Simulation summary

r2SCAN+rVV10 run on cubic TiCs₂I₆ finished: elastic constant (C11) = 20.3 GPa, elastic constant (C12) = 11.1 GPa, elastic constant (C44) = 10.5 GPa
DFT (r2SCAN) run on triclinic W₂La₂O₉, neutral lanthanum vacancy, site 2i at 0.34 0.85 0.74, La-rich finished: unrelaxed formation energy = 16.57 eV, change of net moment = 1 μB